With r2SCAN meta-GGA, we obtain for DyPtIn (space group P-62m) a unit-cell volume of 193.4 Å³ and a number of atoms in the cell of 9.
With DFT (PBEsol), we obtain for Cs2MgC2O6 (space group R-3m) (remark: doubtful: it relaxed to a cell whose proportions differ from the given one's by over 8%) a unit-cell volume (hexagonal axes) of 508.8 Å³ and a number of formula units Z of 3.
Calculations on Y2NiGe6 (space group Amm2) with r2SCAN meta-GGA yield a unit-cell volume of 343.8 Å³ and a number of formula units Z of 2.
With WC, we obtain for Sr2SnPbO6 (space group I4/m) a unit-cell volume of 279.9 Å³, a number of atoms in the cell of 20 and a volume per atom of 14.00 Å³.
With r2SCAN meta-GGA, we obtain for PtCuAu6 (space group P4/mmm) a unit-cell volume (8 atoms) of 132.5 Å³.
Calculations on Mg2SiGeO6 (space group P1) with SevenNet-l3i5 (machine-learned potential) yield a unit-cell volume (10 atoms) of 103.8 Å³.
Calculations on Ti4CoRh (space group P4/mmm) with MACE-MPA-0 (machine-learned potential) yield a unit-cell volume (6 atoms) of 89.31 Å³.
With r2SCAN meta-GGA, we obtain for Ni3N4 (space group Fd-3m) a unit-cell volume (Z = 8) of 494.7 Å³.
Calculations on GaAlSb2 (space group P3m1) with DFT (PBEsol) yield a unit-cell volume of 115.8 Å³ and a number of formula units Z of 1.
Calculations on SrBeN3 (space group P4/mbm) with DFT (PBE) yield a unit-cell volume of 268.8 Å³, a number of formula units Z of 4 and a volume per atom of 13.44 Å³.
Calculations on K2PdAs2 (space group Cmcm) with r2SCAN+rVV10 yield a unit-cell volume (20 atoms) of 548.4 Å³.
With DFT-LDA, we obtain for BiTaC2 (space group P3m1) a unit-cell volume (Z = 3) of 204.3 Å³.
With r2SCAN meta-GGA, we obtain for La2RhCuPb (space group Pmc2_1) a unit-cell volume (Z = 2) of 244.4 Å³.
Calculations on Zr2GeTiO8 (space group I-4) with PET-MAD-S 1.6 (machine-learned potential) yield a unit-cell volume (24 atoms) of 254.5 Å³.
With DFT (PBEsol), we obtain for Ba2Y2O5 (space group C2/m) a unit-cell volume (Z = 2) of 305.0 Å³ and a volume per atom of 16.95 Å³.
Calculations on Ta (space group Im-3m) with DFT (PBE) yield a unit-cell volume (2 atoms) of 36.38 Å³.
Calculations on Cu3MoCl6 (space group P31m) with r2SCAN+U+rVV10 yield a unit-cell volume of 213.7 Å³, a number of formula units Z of 1 and a volume per atom of 21.37 Å³.
Calculations on ZrFeP (space group Pnma) with WC yield a unit-cell volume (12 atoms) of 164.2 Å³.
Calculations on InGa2N3 (space group I-4m2) with r2SCAN meta-GGA yield a unit-cell volume (12 atoms) of 152.1 Å³.
With r2SCAN meta-GGA, we obtain for NiAl (space group Pmmn) a unit-cell volume (12 atoms) of 142.6 Å³.
With PET-MAD-S 1.6 (machine-learned potential), we obtain for beta-Ge3N4 (space group P63/m) a unit-cell volume (Z = 2) of 172.3 Å³.
With SevenNet-l3i5 (machine-learned potential), we obtain for GeCr2O4 (space group Fd-3m) (remark: not the ground state) a unit-cell volume of 676.0 Å³ and a number of formula units Z of 8.
With r2SCAN meta-GGA, we obtain for RuRhCoNi2 (space group Cm) a unit-cell volume of 121.3 Å³ and a number of formula units Z of 2.
With r2SCAN meta-GGA, we obtain for CaBe2P2 (space group P-3m1) a unit-cell volume of 80.54 Å³ and a number of atoms in the cell of 5.